Simulation summary

When the (110) surface of IrCuO4 in I41md (8.8 Å film) is calculated with GGA-PBEsol, the surface energy is 1.43 J/m².
When a (010) slab of SnAg3Ge3SiP6 in Fmm2 is calculated with r2SCAN+rVV10 (remark: may be polar), the surface energy is 1.10 J/m².
We ran r2SCAN meta-GGA on a (110) slab of ZnNi6La12 in Im-3 (alternative termination, non-spin-polarized) (remark: perhaps lowered by a distortion) and found that its surface energy is 0.83 J/m².
When a (100) slab of Ga2BaGe2 in I4/mmm (film thickness 17.8 Å) is calculated with r2SCAN-L (remark: doubtful: it includes the strain energy of another functional's geometry), the surface energy is 0.44 J/m².
When a (331) slab of Be3ZnSe4 in P-43m is calculated with r2SCAN meta-GGA, the surface energy is 0.70 J/m².
When a (20-21) slab of VN in P6_3/mmc is calculated with r2SCAN meta-GGA, the surface energy is 2.92 J/m².
When the (100) surface of InGeP in Pmn21 is calculated with r2SCAN+rVV10, the surface energy is 0.96 J/m².
When the (100) surface of RuCo4Ni2 in I4mm (6.3 Å film) is calculated with GGA-PBEsol (remark: doubtful: the cells may differ in a second way, such as a distortion that only some of them made, so their differences needn't come from the stated change), the surface energy is 2.87 J/m².
When the (011) surface of Fe6Ga2B in Pnnm is calculated with r2SCAN meta-GGA, the surface energy is 1.68 J/m².
When a (0001) slab of V2Sc3MgLiN6 in R3m is calculated with r2SCAN meta-GGA, the surface energy is 0.38 J/m².
We ran r2SCAN meta-GGA on a (10-1) slab of PdS2 in C2/c and found that its surface energy is 0.61 J/m².
We ran r2SCAN meta-GGA on a (114) slab of Ga3Pt12Sb in P4/mmm and found that its surface energy is 1.53 J/m².
We ran r2SCAN meta-GGA on the (10-10) surface of Ba3Al5 in P63/mmc (ending in half a plane of Ba over 2 Al) and found that its surface energy is 0.66 J/m².
When a (10-11) slab of Pb3Tm5Ge in P6_3/mcm is calculated with GGA-PBEsol, the surface energy is 1.21 J/m².
When a (010) slab of Mo2La2O9 in P1 is calculated with r2SCAN meta-GGA, the surface energy is 0.48 J/m².
When a (001) slab of Mg2SiTe4 in I-4 is calculated with r2SCAN meta-GGA, the surface energy is 0.34 J/m².
When a (110) slab of Al3Cr in I4/mmm is calculated with r2SCAN meta-GGA, the surface energy is 1.64 J/m².
We ran r2SCAN meta-GGA on a (151) slab of Ir5Fe in Cmmm and found that its surface energy is 2.74 J/m².
We ran WC on a (100) slab of CaBaGe in Pnma (film thickness 4.2 Å) and found that its surface energy is 0.70 J/m².
We ran r2SCAN meta-GGA on the (001) surface of AgSb2S3Cl in P21/m and found that its surface energy is 0.17 J/m².
When a (10-1) slab of CuKO2 in C2/m is calculated with r2SCAN+U (remark: perhaps lowered by a distortion), the surface energy is 0.29 J/m².
When a (610) slab of β-TeO2 is calculated with r2SCAN+rVV10, the surface energy is 0.34 J/m².
When the (10-17) surface of MnCo5Al4 in R-3m is calculated with r2SCAN meta-GGA, the surface energy is 2.48 J/m².
When the (011) surface of K7SrAl8O15N in P-1 is calculated with r2SCAN meta-GGA, the surface energy is 1.15 J/m².
We ran r2SCAN meta-GGA on a (10-10) slab of ordered Mg0.125Zn0.875O in P3m1 and found that its surface energy is 1.14 J/m².
We ran r2SCAN meta-GGA on a (10-11) slab of Ga3Dy in R-3m and found that its surface energy is 1.09 J/m².
We ran HSE06 hybrid DFT on the (110) surface of Ti2Ni3Si4 in Cmce (9.4 Å film) (remark: doubtful: it includes the strain energy of another functional's geometry) and found that its surface energy is 2.01 J/m².
When a (103) slab of AcLaO2Te in I4mm is calculated with r2SCAN+rVV10, the surface energy is 0.82 J/m².
We ran r2SCAN+rVV10 on a (311) slab of c-BAs (remark: may be polar) and found that its surface energy is 1.85 J/m².
When a (221) slab of V3Te in Pm-3n is calculated with r2SCAN meta-GGA, the surface energy is 1.92 J/m².
When the (11-1) surface of Ti3TaSi4 in Pm is calculated with r2SCAN meta-GGA, the surface energy is 1.89 J/m².
We ran r2SCAN meta-GGA on a (20-1) slab of Cu4B4TeSe7 in P1 (remark: may be polar) and found that its surface energy is 0.37 J/m².